According to r2SCAN+rVV10, Y4CICl4 (C2/m) has an energy above the convex hull of 22 meV atom⁻¹, an E_coh of 5.08 eV/atom, a DOS at E_F of 0.40 per eV per atom, a bare Sommerfeld coefficient of 9.3 mJ/(mol K²), a volumetric mass density of 4.17 g/cc and a formation energy E_f calculated with spin–orbit coupling (SOC) of -1.895 eV/atom.
According to DFT (r2SCAN), AlZn2Au3 (Cmmm) has an energy above the convex hull of 39 meV atom⁻¹, an E_coh of 3.05 eV/atom, a DOS at E_F of 0.20 per eV per atom, a bare Sommerfeld coefficient of 2.88 mJ/(mol K²), a volumetric mass density of 13.17 g/cc and a formation energy E_f calculated with spin–orbit coupling (SOC) of -0.266 eV/atom.
At the PBEsol+DMFT level, Si2TiS3Se3 (P3m1) shows a γ of 2.349 mJ/(mol K²).
At the DFT (r2SCAN) level, Mn2AsP (P-6m2) shows an energy above the convex hull of 18 meV atom⁻¹, an E_coh of 3.66 eV/atom, a DOS at E_F of 0.44 per eV per atom, a bare Sommerfeld coefficient of 4.12 mJ/(mol K²) and a volumetric mass density of 5.74 g/cc.
According to DFT (r2SCAN), In2Sr3Ge (Cmcm) has an energy above the convex hull of 18 meV atom⁻¹, an E_coh of 2.96 eV/atom, a DOS at E_F of 0.41 per eV per atom, a bare Sommerfeld coefficient of 5.76 mJ/(mol K²) and a volumetric mass density of 4.64 g/cc.
At the PBEsol+DMFT level, Al3CuRu (I4mm) shows a γ of 3.195 mJ/(mol K²).
According to DFT (r2SCAN), AgAl with Sb on 4 of 10 Al sites (remark: it fails the test of stability) has a volume change vs. the unreacted elements of -0.397 %, a formation energy (E_form) of 0.107 eV/atom and an energy above competing phases of 0.22 eV/atom.
At the DFT (r2SCAN) level, Sn3Pt2 (P63/mmc) shows a heat capacity C_v at 50 K of 58.5 J/(mol K), a heat capacity C_v at 100 K of 98.5 J/(mol K), a heat capacity C_v at 200 K of 117.0 J/(mol K), a heat capacity C_v at 298 K of 121.0 J/(mol K), a heat capacity C_v at 600 K of 124.0 J/(mol K) and a heat capacity C_v at 1000 K of 124.5 J/(mol K).